We ran r2SCAN meta-GGA on α-iron trifluoride and found that its total magnetization is 0.00 μB per formula unit. When hexagonal Cd₂MnSe₃ (space group P6₃mc) is calculated with r2SCAN meta-GGA (remark: not the ground state), the net magnetic moment is 5.00 μB per formula unit.